Calculations on AuSnSb (space group P3m1) with DFT-PBEsol yield a unit-cell volume of 73.13 Å³, a number of atoms in the cell of 3 and a volume per atom of 24.38 Å³.
With DFT-HSE06, we obtain for Ge2Si3C3 (space group Pm, monoclinic) a unit-cell volume (Z = 1) of 103.3 Å³ and a volume per atom of 12.91 Å³.
With DFT-r2SCAN, we obtain for ordered Cd0.5Zn0.5Ga2O4 (space group F-43m, cubic) a unit-cell volume (56 atoms) of 615.0 Å³ and a volume per atom of 10.98 Å³.
With r2SCAN+rVV10, we obtain for PtBiO4 (space group C2, monoclinic) a unit-cell volume of 1084 Å³, a number of formula units Z of 14 and a volume per atom of 12.91 Å³.
With DFT-r2SCAN, we obtain for Al3GaScAs5 (space group Imm2, orthorhombic) a unit-cell volume (20 atoms) of 478.3 Å³ and a volume per atom of 23.91 Å³.
Calculations on ordered CaSe0.25S0.5Te0.25 (space group Pmmm, orthorhombic) with DFT-HSE06 yield a unit-cell volume of 210.8 Å³ and a number of atoms in the cell of 8.
Calculations on γ'-MoC (space group P63/mmc) with r2SCAN0 yield a unit-cell volume (Z = 4) of 81.68 Å³.
Calculations on Fe8ZnCu3O16 (space group P1, triclinic) with r2SCAN+U yield a unit-cell volume of 297.1 Å³, a number of atoms in the cell of 28 and a volume per atom of 10.61 Å³.
With r2SCAN+rVV10, we obtain for Sn2Ir2Ca3 (space group Pbcm, orthorhombic) a unit-cell volume (Z = 4) of 665.8 Å³.
With DFT-PBEsol, we obtain for GaRbTe2 (space group I4/mcm, tetragonal) a unit-cell volume of 528.0 Å³ and a number of formula units Z of 4.
With DFT-r2SCAN, we obtain for Sc2Ge (space group Pnma, orthorhombic) a unit-cell volume of 241.7 Å³ and a number of atoms in the cell of 12.
With DFT-r2SCAN, we obtain for MoSrBa2O6 (space group R-3, rhombohedral) a unit-cell volume (hexagonal axes) of 473.1 Å³ and a number of atoms in the cell of 30.
Calculations on SrCu3S3O (space group Pm) with DFT-PBEsol yield a unit-cell volume (8 atoms) of 151.3 Å³ and a volume per atom of 18.92 Å³.
Calculations on ordered Ba0.5Sr0.5TiO3 (space group Pmm2, orthorhombic) with SevenNet-0 (machine-learned potential) yield a unit-cell volume (10 atoms) of 129.4 Å³.
With PBEsol+D3, we obtain for Zn3Cd3Se5Te (space group P3m1, trigonal) a unit-cell volume of 310.0 Å³ and a number of formula units Z of 1.
Calculations on Ti2LuLiO6 (space group R3, rhombohedral) with DFT-r2SCAN yield a unit-cell volume (hexagonal axes) of 324.0 Å³ and a number of atoms in the cell of 30.
With DFT-r2SCAN, we obtain for Ru2RhAl3 (space group P4/mmm) a unit-cell volume of 79.39 Å³ and a number of atoms in the cell of 6.
With r2SCAN+rVV10, we obtain for MgLu2Al (space group Fm-3m) a unit-cell volume (Z = 4) of 365.4 Å³.
Calculations on AlGaCu2Se4 (space group Ama2, orthorhombic) with PET-OMat-S (machine-learned potential) yield a unit-cell volume of 720.5 Å³ and a number of formula units Z of 4.
With DFT-PBEsol, we obtain for Mn2Co3Pt (space group Cmmm) a unit-cell volume (Z = 2) of 141.1 Å³.
With r2SCAN+D3(BJ), we obtain for CuF3 (space group C2/m) a unit-cell volume (16 atoms) of 192.2 Å³.
With DFT-r2SCAN, we obtain for GaZn2Ta3C (space group Fd-3m, cubic) a unit-cell volume (112 atoms) of 1589 Å³.
With HSE03+SOC, we obtain for Ni2AgGa (space group I4/mmm) a unit-cell volume (Z = 2) of 103.6 Å³.
Calculations on MgNb2B6 (space group P6/mmm) with DFT-r2SCAN yield a unit-cell volume (9 atoms) of 82.50 Å³ and a volume per atom of 9.167 Å³.